First-principles data

Formula & Symmetry & Functional & Result \\
\hline
MgZrIn & P4/nmm & HSE06 & volume of the conventional unit cell (Z = 2) 136.7 Å³; volume per atom 22.79 Å³ \\
Cu$_{3}$Co & R-3m, No. 166 & PBEsol & unit cell volume (hexagonal axes, Z = 3) 133.7 Å³; volume per atom 11.14 Å³ \\
Cu2PdF6 & C2/c & r²SCAN & unit cell volume (36 atoms) 481.0 Å³ \\
AsP$_{3}$ & R3, No. 146 & PBEsol & unit cell volume (hexagonal axes, 12 atoms) 230.4 Å³; volume per atom 19.20 Å³ \\
Ru2CuAl3 & P4/mmm & SevenNet-l3i5 (machine-learned potential) & volume of the unit cell (6 atoms) 81.02 Å³; volume per atom 13.50 Å³ \\
InB$_{4}$P$_{5}$ & R3m, No. 160 & PBEsol & unit cell volume (hexagonal axes) 409.9 Å³; number of atoms in the cell 30 \\
CaMg7Si8O24 & P1 & r²SCAN & unit cell volume (40 atoms) 426.8 Å³; volume per atom 10.67 Å³ \\
C$_{18}$H$_{15}$Cl$_{2}$N$_{3}$O$_{2}$ & P-1, No. 2 & r²SCAN+rVV10 & unit cell volume 835.2 Å³; number of formula units Z 2 \\
AgPSF2 & P21/c & r²SCAN & volume of the unit cell 362.4 Å³; number of atoms in the cell 20; volume per atom 18.12 Å³ \\
Ca$_{13}$Mg$_{2}$ & P-1, No. 2 & r²SCAN & conventional cell volume 601.5 Å³; number of atoms in the cell 15 \\
TiSnGe2O8 & Imm2 & r²SCAN & cell volume 247.0 Å³; number of formula units Z 2 \\
CoGaAsO & P4/nmm, No. 129 & r²SCAN & cell volume (8 atoms) 125.1 Å³ \\